Computed values

## Ru4SiGe (space group Pmn21)
r2SCAN results
unit cell volume: 160.9 Å³
number of formula units Z: 2
volume per atom: 13.41 Å³

## chalcopyrite MgSiP2 (space group I-42d)
PBEsol results
unit cell volume: 331.3 Å³
number of atoms in the cell: 16

## potassium barium gadolinium selenide KBa₂GdSe₄ (space group I4/mmm)
r2SCAN+rVV10 results
unit cell volume: 522.6 Å³
number of formula units Z: 2

## La<sub>3</sub>CuBeS<sub>6</sub> (lanthanum copper beryllium sulfide) (space group P6<sub>3</sub>)
r2SCAN results
volume of the unit cell: 551.8 Å³
number of atoms in the cell: 22

## Cs<sub>2</sub>BaZrS<sub>4</sub> (cesium barium zirconium sulfide) (space group P-3m1)
RPBE results
volume of the conventional unit cell: 263.8 Å³
number of atoms in the cell: 8

## ThRu<sub>2</sub>Pb<sub>2</sub> intermetallic (space group I4/mmm)
PET-OMat-S (machine-learned potential) results
cell volume V (10 atoms): 232.5 Å³
volume per atom: 23.25 Å³

## Ta<sub>2</sub>WS<sub>2</sub>Se<sub>4</sub> (space group P3m1)
LDA results
cell volume V (9 atoms): 181.6 Å³
volume per atom: 20.18 Å³

## GaAl<sub>2</sub>MoTe<sub>6</sub> (gallium aluminum molybdenum telluride) (space group P1)
r2SCAN+rVV10 results
volume of the unit cell: 2400 Å³
number of formula units Z: 8